We ran DFT-r2SCAN on MoPt2-type VNi2 and found that its distance from vanadium to the furthest atom in its first coordination sphere is 2.508 angstrom.